1. CsRbPdF4 [Pmmm]: r2SCAN meta-GGA volume of the unit cell 158.7 Å³, number of atoms in the cell 7
2. 1T-niobium(IV) selenide: r2SCAN+rVV10 volume of the conventional unit cell (3 atoms) 66.09 Å³